Computed values

At the r²SCAN level, tetragonal NiCr₂O₆ [P4₂/mnm] shows a cell volume per atom of 9.2 Å³/atom. At the r²SCAN level, triclinic KCuP₂S₆ [P1] shows a crystal density of 2.66 g cm⁻³, a formation energy with respect to competing phases of 17 meV/atom and a cohesive energy of 3.46 eV per atom. At the PET-OMAD-S (machine-learned potential) level, rhombohedral GaBP₂ [R3m] shows a lowest ω_opt(Γ) (< 0 if imaginary) of 113.8 cm^-1. At the r²SCAN level, hexagonal Ta₂VFe₃ [P6₃/mmc] shows a net magnetization of 0.00 μB per atom. At the PBEsol level, a slab cut parallel to the (010) plane of CdHgZnTe₃ (~9 Å thick ({100} of the parent tetragonal lattice), outermost Te replaced by Se) shows an EA of 4.57 eV. At the Boltzmann equation in PET-MAD, on a structure that the potential relaxed and DFT didn't level, Hf2N2Te [P-3m1] (temperature: 300) shows a direction-averaged lattice thermal conductivity at room temperature from the phonon BTE with a machine-learning interatomic potential of 7.49 W/m·K, a highest principal lattice thermal conductivity at room temperature from the Peierls–Boltzmann equation with a machine-learned force field of 9.22 W/m·K, a phonon thermal conductivity κph in the direction where it is lowest, from the Boltzmann equation with an ML potential at room temperature of 4.01 W/m·K, a lattice thermal conductivity anisotropy ratio κ_max/κ_min at room temperature (BTE, machine-learned potential) of 2.30, an orientation-averaged phonon thermal conductivity at room temperature excluding phonon-isotope scattering (BTE with MLIP force constants) of 7.66 W/m·K and an average phonon linewidth-to-frequency ratio at room temperature from the Boltzmann transport equation with a machine-learned interatomic potential of 1.1 %. At the r²SCAN level, orthorhombic LiEuBrCl₂ [Pnma] shows a cell volume per atom of 24.0 Å³/atom. According to PBEsol+DMFT at 600 K with a fixed double counting, orthorhombic BaCoN [Pnma] (double counting: fixed, kelvin: 600) has a smaller of the magnetic-ion shares of the valence and conduction band edge states in DMFT, taken as 0 when no gap exists or a wide band sets it of 0.0 %.